First-principles data

compound	symmetry	system	functional	work function [eV]
Y3GeSe2	Immm	(001) surface	r2SCAN+rVV10	2.58
Zr$_{3}$Al$_{2}$(100) surface	P4$_{2}$/mnm, #136	top layer 2 Al, then Zr	DFT-r2SCAN	4.14
MnGaAl$_{2}$(112) surface	I4/mmm, #139	-	DFT-r2SCAN	4.26
filled skutterudite YRu$_{4}$P$_{12}$(100) surface	-	top layer YP$_{4}$, then 4 P	DFT-r2SCAN	4.68
Cr$_{3}$Rh(100) surface	Pm-3n, #223	top layer Cr, then Cr$_{2}$Rh	DFT-r2SCAN	3.93
Ca2Ni2Ga3	C2/m	(100) surface, 4.5 Å film	SG4	2.51
HfIrIn	P-62m	(10-10) surface, 15.5 Å film	DFT-r2SCAN	4.24
Sr$_{2}$Ga$_{3}$Ge(110) surface	Fmmm, #69	-	DFT-r2SCAN	3.53
Sc4Pt5In	P4/mmm	(101) surface, ending in ScPt over ScPt, ScPt and PtIn	DFT-r2SCAN	3.86
IrCu	-	(100)-oriented film, ~11 Å slab cut parallel to {111} of the cubic parent structure, with Al occupying the outermost Cu sites	DFT (LDA)	5.14
Y$_{2}$Al$_{3}$Si$_{2}$(001) surface	C2/m, #12	top layer Si, then Y	DFT-r2SCAN	3.72
CaNi$_{4}$As$_{3}$(102) surface	P4/mmm, #123	treated as non-magnetic	DFT-r2SCAN	4.15